Calculated properties

At the r2SCAN+rVV10 with HSE06 band edges level, v_K in antiperovskite K3OI (in the growth that favours it most) (remark: further charges may be stable) shows an energy of formation for net charge 0 with the electron chemical potential at the VBM of 0.78 eV and an energy of formation for net charge -1 with the electron chemical potential at the VBM of 1.80 eV.
At the DFT-r2SCAN level, Zn3In2O4 (R3m) shows a ρ_calc of 6.26 g cm⁻³, a decomposition energy (negative if stable) of 80 meV atom⁻¹, an E_coh of 3.64 eV atom⁻¹ and a density of states at the Fermi energy of 0.08 per eV per atom.
At the DFT-r2SCAN level, CsPuO2(CO3) (P6_3/mmc) shows a nearest-neighbour C–O distance of 1.28 angstrom, a nearest-neighbour Pu–O distance of 1.80 angstrom and a nearest-neighbour Cs–O distance of 3.19 angstrom.
At the r2SCAN+rVV10 with HSE06 band edges level, v_S in zirconium trisulfide (P2_1/m) (site 2e at 0.03 0.25 0.83, in the growth that favours it most) shows an E_form (E_F at midgap) of 0.24 eV.
At the DFT-PBEsol level, SrAu4P2 (R-3m) shows an average volume per atom of 19.2 Å³ per atom.
At the r2SCAN+rVV10 level, the monoclinic NbSb2 (10-1)/tetragonal CuPN2 (110) interface shows a minimum distance across the interface d_min of 2.12 angstrom and an interface dipole of -0.43 eV.
According to DFT-r2SCAN, Ag4BiF8 (R-3m) has a ⟨V_Bader⟩(Ag) of 18.4 Å³, a ⟨V_Bader⟩(Bi) of 18.1 Å³ and a ⟨V_Bader⟩(F) of 15.5 Å³.
According to r2SCAN+rVV10, Ba4RhCu (P2/m) has a number of electrons outside the atoms per formula unit of 0.04.
At the DFT-r2SCAN level, Au3Cd5 (I4/mcm) shows an average imaginary part of the interband relative permittivity (800–2500 nm) of 77.
According to DFT-HSE06, Ra2PI (R-3m) has a theoretical E_g of 1.93 eV.
At the r2SCAN+SOC level, CoFeS4 (P2_1/c) shows a Fe orbital moment for magnetization along the b axis of 0.006 μ_B.
According to vdW-DF2, 2-manganese tetraphosphide (P-1) has a formation energy from the elements of -0.22 eV atom⁻¹.
According to DFT-r2SCAN, Nb2VPd9 (P4/mmm) has a theoretical E_g of 0.00 eV.
According to LDA (VWN), Ni4AgGa (Cmmm) has a DOS near E_F (about ±0.2 eV) of 1.234 states/eV per atom.
At the DFT-r2SCAN level, CaYAu2 (Amm2) shows a lightness in the CIE L*a*b* color space of 80, a CIE 1976 a* coordinate of -1, a colour coordinate b* of 10 and a CIE 1976 a,b chroma of 10.
According to r2SCAN+SOC, free carriers (electrons) in ordered ZnSe0.75S0.25 (P-43m) has a Seebeck coefficient S at T = 300 K and doping concentration 1e+18 cm⁻³ of -249 uV/K, a Seebeck coefficient S at T = 300 K and doping concentration 1e+19 cm⁻³ of -91 uV/K and a Seebeck coefficient S at T = 300 K and doping concentration 1e+20 cm⁻³ of -24 uV/K.
At the DFT-r2SCAN level, LaRh3Sn2 (P6/mmm) shows a formation energy from the elements of -0.71 eV atom⁻¹.
At the HSE06+SOC level, Na2AuBi (Cmcm) shows a thermoelectric power of the undoped crystal parallel to the a axis at 300 K of -83 uV/K, a thermoelectric power of the undoped crystal parallel to the a axis at 600 K of -103 uV/K, a thermoelectric power of the undoped crystal parallel to the a axis at 900 K of -116 uV/K, a thermopower S (undoped, b direction, 300 K) of -476 uV/K, a thermopower S (undoped, b direction, 600 K) of -87 uV/K and a thermopower S (undoped, b direction, 900 K) of 52 uV/K.
At the DFT-HSE06 level, Ca2MgRhO6 (C2/m) shows a theoretical E_g of 1.30 eV.
According to DFT-r2SCAN, MnBe6Al2 (Imm2) has a magnetization M of 0.00 Bohr magnetons per atom.
At the DFT-r2SCAN level, Ca2CuGe3 (P6/mmm) shows a C11 of 172 GPa, a C12 of 48.5 GPa, a C13 of 19.3 GPa, a C33 of 89.6 GPa and a C44 of 31.1 GPa.
According to rVV10, CuC2N2S2 (P-1) (remark: not the ground state) has a softest optical mode frequency at q = 0 (negative if unstable) of 62.13 cm-1.
At the DFT-r2SCAN level, CaLaPtAu (Amm2) shows a R at λ = 450 nm of 43 %, a R at λ = 550 nm of 38 %, a R at λ = 633 nm of 34 % and a R at λ = 650 nm of 38 %.
At the DFT-r2SCAN level, ZrMoSe3Te (P3m1) (remark: doubtful: it includes the strain energy of another functional's geometry) shows a formation energy from the elements of -0.89 eV atom⁻¹.